{"formula": "Cr5Ir6Si", "sg": "Immm", "xc": "r²SCAN", "largest sphere-integrated spin magnetisation [μ_B]": 2.71}
{"formula": "Co6CuGa5", "sg": "Immm", "xc": "r²SCAN", "largest sphere-integrated spin magnetisation [μ_B]": 1.11, "min E(other magnetic orders) − min E(altermagnetic orders) [meV per magnetic atom]": -49}
{"formula": "Np3O7F", "sg": "Cmmm", "xc": "r2SCAN+U", "largest sphere-integrated spin magnetisation [μ_B]": 1.85}
{"formula": "Gd3CI3", "sg": "P21/m", "xc": "r2SCAN+rVV10", "largest sphere-integrated spin magnetisation [μ_B]": 7.04}
{"formula": "Cs3PaU2Te6", "sg": "C2/m", "xc": "r2SCAN+rVV10", "largest sphere-integrated spin magnetisation [μ_B]": 2.78}
{"formula": "Ni2(TeO3)Cl2", "sg": "P21/m", "xc": "r2SCAN+U+rVV10", "largest sphere-integrated spin magnetisation [μ_B]": 1.67, "min E(other magnetic orders) − min E(altermagnetic orders) [meV per magnetic atom]": -17}
{"formula": "MnAl2Se3S", "sg": "P1", "xc": "r²SCAN", "largest sphere-integrated spin magnetisation [μ_B]": 4.24}
{"formula": "MgMn2Pd3", "sg": "P2/m", "xc": "r²SCAN", "largest sphere-integrated spin magnetisation [μ_B]": 4.15}
{"formula": "Pb2Np3S8", "sg": "C2/m", "xc": "r2SCAN+rVV10", "largest sphere-integrated spin magnetisation [μ_B]": 2.92}
{"formula": "TaCr2B6", "sg": "P6/mmm", "xc": "r²SCAN", "largest sphere-integrated spin magnetisation [μ_B]": 2.15}
{"formula": "CuMn3Sn2S8", "sg": "R3m", "xc": "r²SCAN", "largest sphere-integrated spin magnetisation [μ_B]": 4.06}
{"formula": "AgGeF6", "sg": "C2/m", "xc": "r2SCAN+rVV10", "largest sphere-integrated spin magnetisation [μ_B]": 0.62}
{"formula": "Nb3Br8", "sg": "R-3m", "xc": "r2SCAN+rVV10", "largest sphere-integrated spin magnetisation [μ_B]": 0.17}
{"formula": "CaMg6MnO8", "sg": "P4/mmm", "xc": "r2SCAN+U", "largest sphere-integrated spin magnetisation [μ_B]": 4.19}
{"formula": "Hf5Mn4Ni", "sg": "P4/mmm", "xc": "r²SCAN", "largest sphere-integrated spin magnetisation [μ_B]": 3.46}
{"formula": "Ti4Pd5Ag", "sg": "P4/mmm", "xc": "r²SCAN", "largest sphere-integrated spin magnetisation [μ_B]": 0.65}